Computed values

Task: estimate the HSE06 hybrid DFT result for CaLa2TiO6 (P21/c).
Answer: unit cell volume 270.2 Å³ and number of formula units Z 2

Task: estimate the r2SCAN meta-GGA result for NaOsO2Cl2 (Amm2).
Answer: volume of the unit cell (12 atoms) 217.4 Å³ and volume per atom 18.12 Å³

Q: What does GGA-PBEsol give for Li2TaNbO6 (P1)?
A: The conventional cell volume is 122.5 Å³, the number of atoms in the cell is 10 and the volume per atom is 12.25 Å³.

Task: estimate the MACE-MPA-0 (machine-learned potential) result for Ca4Pb6As6O24BrCl (P-3).
Answer: volume of the unit cell 678.4 Å³, number of formula units Z 1 and volume per atom 16.15 Å³

Task: estimate the r2SCAN meta-GGA result for double perovskite Ba2YSbO6.
Answer: volume of the unit cell (40 atoms) 599.9 Å³ and volume per atom 15.00 Å³

Q: What does PET-OMAD-S+D3(BJ) (machine-learned potential) give for HfSiO4 (Cmmm)?
A: The volume of the unit cell is 119.8 Å³ and the number of atoms in the cell is 12.

Q: What does GGA-PBEsol give for Cs2ZnSnTeSe3 (Cm)?
A: The volume of the unit cell is 521.7 Å³ and the number of atoms in the cell is 16.

Task: estimate the GGA-PBEsol result for ordered SrS0.8Se0.2 (C2/m).
Answer: volume of the unit cell 544.1 Å³, number of atoms in the cell 20 and volume per atom 27.20 Å³